DFT results

Q: What does DFT-PBEsol give for Hg2BeSSe2 (P3m1)?
A: The modulus of rigidity (Hill average) is 15.30 GPa, the Young's modulus (Voigt–Reuss–Hill average) is 42.10 GPa, the elastic stiffness constant C11 is 64.27 GPa, the elastic stiffness constant C12 is 44.53 GPa, the elastic stiffness constant C13 is 45.74 GPa and the elastic stiffness constant C33 is 137.2 GPa.

Task: estimate the SevenNet-l3i5 (machine-learned potential) result for monoclinic CdZnCo₄Mg₆Si₄ (Cm).
Answer: modulus of rigidity (Hill average) 45.73 GPa, Young's modulus (Voigt–Reuss–Hill average) 118.6 GPa, ν (Hill average) 0.297, longitudinal sound speed in the polycrystalline material 5.894 km/s, transverse wave speed cT in a polycrystalline solid 3.170 km/s and θD from elastic constants 424.3 K

Task: estimate the PET-MAD-S 1.6 (machine-learned potential) result for orthorhombic AlIn₄P₃Sb₂ (Imm2).
Answer: modulus of rigidity (Hill average) 27.18 GPa, Young's modulus (Voigt–Reuss–Hill average) 70.38 GPa, ν (Hill average) 0.295, Vickers hardness (empirical model) 4.104 GPa, longitudinal sound speed in the polycrystalline material 4.376 km/s and transverse wave speed cT in a polycrystalline solid 2.361 km/s

Q: What does MACE-MPA-0 (machine-learned potential) give for rhombohedral InSc₂S (R3m)?
A: The modulus of rigidity (Hill average) is 37.16 GPa, the Young's modulus (Voigt–Reuss–Hill average) is 94.03 GPa, the elastic stiffness constant C11 is 108.1 GPa, the elastic stiffness constant C12 is 44.88 GPa, the elastic stiffness constant C13 is 43.80 GPa and the elastic stiffness constant C33 is 119.9 GPa.

Q: What does DFT-PBEsol give for monoclinic WCa₂O₅ (C2)?
A: The modulus of rigidity (Hill average) is 31.15 GPa, the Young's modulus (Voigt–Reuss–Hill average) is 83.45 GPa, the ν (Hill average) is 0.340, the longitudinal sound speed in the polycrystalline material is 5.158 km/s and the transverse wave speed cT in a polycrystalline solid is 2.541 km/s.

Task: estimate the PET-OMAD-S (machine-learned potential) result for tetragonal Ir₂LaB₂N (I4/mmm).
Answer: modulus of rigidity (Hill average) 70.78 GPa, Young's modulus (Voigt–Reuss–Hill average) 190.4 GPa, elastic stiffness constant C11 275.2 GPa, elastic stiffness constant C12 172.1 GPa, elastic stiffness constant C13 156.8 GPa and elastic stiffness constant C33 318.6 GPa

Q: What does PET-MAD-S 1.6 (machine-learned potential) give for monoclinic Al₅N₂PSbAs (Cm)?
A: The modulus of rigidity (Hill average) is 45.52 GPa, the Young's modulus (Voigt–Reuss–Hill average) is 116.1 GPa, the ν (Hill average) is 0.275, the longitudinal sound speed in the polycrystalline material is 6.161 km/s, the transverse wave speed cT in a polycrystalline solid is 3.431 km/s and the θD from elastic constants is 444.4 K.

Q: What does PET-MAD-S 1.6 (machine-learned potential) give for monoclinic BiAg₅F₈ (C2/m)?
A: The modulus of rigidity (Hill average) is 6.21 GPa, the Young's modulus (Voigt–Reuss–Hill average) is 17.73 GPa, the ν (Hill average) is 0.428, the longitudinal sound speed in the polycrystalline material is 2.739 km/s, the transverse wave speed cT in a polycrystalline solid is 0.970 km/s and the θD from elastic constants is 129.7 K.

Task: estimate the MACE-MPA-0 (machine-learned potential) result for orthorhombic Ba₄SbCl₅ (Immm).
Answer: modulus of rigidity (Hill average) 12.92 GPa, Young's modulus (Voigt–Reuss–Hill average) 32.95 GPa, ν (Hill average) 0.276, longitudinal sound speed in the polycrystalline material 3.400 km/s, transverse wave speed cT in a polycrystalline solid 1.893 km/s and θD from elastic constants 184.9 K

Task: estimate the N12 result for Ba6ScPbO2 (Fm-3m).
Answer: modulus of rigidity (Hill average) 17.19 GPa, Young's modulus (Voigt–Reuss–Hill average) 43.36 GPa, highest zone-center phonon frequency of the computed cell 242.2 cm^-1, energy of mixing ΔE_mix (reference states: Ba₃ScO and Ba₃PbO, both in space group Pm3̄m) 43.16 meV/atom, ν (Hill average) 0.261 and longitudinal sound speed in the polycrystalline material 3.091 km/s

Q: What does SevenNet-l3i5 (machine-learned potential) give for tetragonal ordered Ta₃W₀.₅Mo₀.₅ (I4/mmm)?
A: The modulus of rigidity (Hill average) is 33.45 GPa, the Young's modulus (Voigt–Reuss–Hill average) is 94.94 GPa, the elastic stiffness constant C11 is 236.6 GPa, the elastic stiffness constant C12 is 177.0 GPa, the elastic stiffness constant C13 is 170.8 GPa and the elastic stiffness constant C33 is 245.4 GPa.

Q: What does PET-OMat-S (machine-learned potential) give for Fe4CoPd2Ni (P4mm)?
A: The modulus of rigidity (Hill average) is 67.03 GPa, the Young's modulus (Voigt–Reuss–Hill average) is 174.0 GPa, the elastic stiffness constant C11 is 230.0 GPa, the elastic stiffness constant C12 is 58.58 GPa, the elastic stiffness constant C13 is 128.6 GPa and the elastic stiffness constant C33 is 211.9 GPa.